DFT (PBE) gives rhombohedral NaInO2 in No. 166 a cell volume V (hexagonal axes) of 155.3 Å³ and a number of formula units Z of 3.

EAM (force field) gives orthorhombic W2Mo in No. 67 a unit-cell volume of 189.6 Å³, a number of atoms in the cell of 12 and a volume per atom of 15.80 Å³.

PBE0 predicts that rhombohedral Sn4GeSe5 in No. 166 has a unit cell volume (hexagonal axes) of 785.8 Å³, a number of formula units Z of 3 and a volume per atom of 26.19 Å³.

DFT-LDA gives hexagonal Cu3Sn in No. 187 a unit cell volume of 57.90 Å³, a number of atoms in the cell of 4 and a volume per atom of 14.47 Å³.

r2SCAN meta-GGA gives monoclinic MnSc2S4 in No. 12 a unit cell volume of 283.5 Å³ and a number of atoms in the cell of 14.

r2SCAN meta-GGA predicts that CrB-type ScSi has a volume of the unit cell (Z = 4) of 144.6 Å³.

r2SCAN+D4 gives sanmartinite (ZnWO4) a volume of the conventional unit cell (Z = 2) of 130.4 Å³.

DFT (PBEsol) predicts that trigonal Ca3ZnTaNbO9 in No. 156 has a volume of the conventional unit cell (Z = 1) of 189.1 Å³.

r2SCAN meta-GGA gives tetragonal SrPr2Sc2O7 in No. 139 a unit-cell volume of 337.0 Å³ and a number of atoms in the cell of 24.

DFT (PBEsol) gives rhombohedral BaMg2Zn2Ge2 in No. 166 a conventional cell volume (hexagonal axes, 21 atoms) of 447.2 Å³.

DFT (PBEsol) predicts that rocksalt SnTe in No. 225 has a unit cell volume (Z = 4) of 249.0 Å³.

PET-OMat-S+D3(BJ) (machine-learned potential) predicts that rhombohedral Hf3S5Te in No. 146 has a cell volume V (hexagonal axes, Z = 3) of 627.2 Å³.

DFT (PBEsol) predicts that tetragonal CsAuCl3 perovskite has a cell volume of 582.8 Å³ and a number of atoms in the cell of 20.

DFT (PBEsol) predicts that rhombohedral Cd6ZnTe7 in No. 160 has a conventional cell volume (hexagonal axes, 42 atoms) of 1397 Å³.

PET-MAD-S 1.6 (machine-learned potential) gives tetragonal Lu3LiAl2 in No. 123 a unit cell volume (6 atoms) of 132.7 Å³ and a volume per atom of 22.12 Å³.

PBE+D3(BJ) predicts that Al2TeSe in R3m has a cell volume V (hexagonal axes) of 329.4 Å³ and a number of formula units Z of 3.

MACE-MPA-0 (machine-learned potential) predicts that monoclinic Sr3MgIn2 in No. 10 has a cell volume V (Z = 1) of 208.3 Å³.

PET-OMat-S (machine-learned potential) predicts that trigonal ScTlGeCl6 in No. 149 has a cell volume V of 282.9 Å³ and a number of atoms in the cell of 9.

AM05 gives rhombohedral Mg2NCl in No. 166 a cell volume (hexagonal axes, 12 atoms) of 167.4 Å³.

rev-vdW-DF2 predicts that monoclinic Sr2CaBr6 in No. 12 has a unit cell volume of 608.9 Å³ and a number of atoms in the cell of 18.

OFR2 predicts that orthorhombic TlTaS3 in No. 62 has a cell volume V of 457.8 Å³ and a number of atoms in the cell of 20.

r2SCAN+D3(BJ) predicts that triclinic TaVSn2Se8 in No. 2 has a unit-cell volume (Z = 1) of 293.2 Å³.

PET-OMat-S (machine-learned potential) predicts that Mo3Rh in P63/mmc has a cell volume (Z = 2) of 122.8 Å³.

PET-OMAD-S (machine-learned potential) predicts that Au4InBi in R3 has a volume of the conventional unit cell (hexagonal axes, 18 atoms) of 361.7 Å³.

r2SCAN+rVV10 gives tetragonal PrSmSi in No. 139 a conventional cell volume of 330.5 Å³, a number of formula units Z of 4 and a volume per atom of 27.54 Å³.

AM05 gives cubic RuPtAgGa in No. 216 a volume of the conventional unit cell of 235.4 Å³ and a number of atoms in the cell of 16.

HSE06+D3 predicts that trigonal HfSeS in No. 156 has a conventional cell volume (3 atoms) of 67.41 Å³.

r2SCAN+rVV10 predicts that tetragonal Al5SbTe2 in No. 121 has a conventional cell volume (Z = 2) of 470.6 Å³.

r2SCAN meta-GGA predicts that B3 AgBr has a volume of the unit cell (8 atoms) of 243.2 Å³ and a volume per atom of 30.40 Å³.

MACE-MPA-0+D3(BJ) (machine-learned potential) gives rhombohedral BiSb3Te6 in No. 160 a cell volume (hexagonal axes) of 963.6 Å³ and a number of formula units Z of 3.

DFT-LDA gives NaCl-type YbS a unit-cell volume (8 atoms) of 157.0 Å³.

MACE-MPA-0 (machine-learned potential) gives rhombohedral Y2RuCo3 in No. 166 a conventional cell volume (hexagonal axes) of 291.0 Å³ and a number of formula units Z of 3.